Computed values

According to r²SCAN, Ir-193 Moessbauer spectrometry of Mo6Ni3IrN2 in P2_1 has an Ir isomer shift relative to Ir metal of 1.24 mm/s. At the r²SCAN+rVV10 level, La3BiNTe in P21/m shows an unscreened Drude plasma energy of 2.13 eV, a minimum unscreened plasma energy over polarizations of 1.83 eV, a lowest volume plasmon energy Ep of 11.82 eV, a solar absorptivity of the opaque material of 70 %, a luminous transmittance of a 10 nm thick film of 49 % and a spectral width of the indefinite-permittivity range of 0.00 eV. At the r²SCAN shifted to the HSE06 gap level, Na5LiO2Se in P4/mmm shows a computed E_onset − Eg of 0.07 eV, an energy at which direct absorption first reaches 10 per micrometre of 3.37 eV, an α_direct at λ = 589 nm of 0.00 per μm and a theoretical maximum power conversion efficiency of a 0.5 μm thick solar cell from direct absorption of 14.2 %. At the r²SCAN level, La2CF2 in P-3m1 shows a B/G of 2.06, a longitudinal wave velocity of 5.28 km s⁻¹, a transverse sound velocity of 2.86 km s⁻¹, a Debye velocity of 3.19 km s⁻¹, a Debye temperature TD of 361 K and a minimum lattice thermal conductivity of 0.88 W/mK. At the r²SCAN with HSE06 band edges level, sulfur-site fluorine in CuZn2AlS4 in I-42m shows a (1+/1−) defect level above the top of the valence band of 2.08 eV and a (1+/1−) defect level below the bottom of the conduction band of 1.00 eV. At the r²SCAN level, VCoGe in F-43m shows a total magnetic moment per atom of 0.00 μ_B/atom. According to HSE06 with r²SCAN's spin-orbit shift, the MgBr2/HfS3 vdW heterojunction has a computed Eg(bottom layer) of 1.94 eV and a computed Eg(top layer) of 5.90 eV. According to r²SCAN, the (110) surface plane of Sr2Pt2In in C2/c (half a layer of Sr termination above Pt) has a surface relaxation Δz of the outer Sr atoms (relative to the slab center, outward positive) of -0.18 Å. At the r²SCAN+rVV10 level, Sr3YSe4 in Cmmm shows an Y 4d PDOS per atom integrated over occupied states of 2.0, a Se 4p PDOS per atom integrated over occupied states of 5.2 and a band center ε_4p − EF of occupied Se states of -4.37 eV. According to r²SCAN+rVV10, the hexagonal AuSn(10-11)/tetragonal Cu2HgSiTe4(001) interface has a shortest nearest-neighbour distance across the interface of 2.63 Å and a dipole potential step across the interface of 0.496 eV. At the r²SCAN+rVV10 shifted to the HSE06 gap level, KTl2BrF2 in P21/m shows an energy at which direct absorption first reaches 1 per micrometre of 3.80 eV, a computed E_onset − Eg of 0.31 eV, an energy at which direct absorption first reaches 10 per micrometre of 4.02 eV, an α_direct at λ = 589 nm of 0.00 per μm and a theoretical maximum power conversion efficiency of a 0.5 μm thick solar cell from direct absorption of 0.2 %. According to OFR2, BaW2Se6 in C2/m (remark: doubtful) has an electron effective mass of 0.44 m0.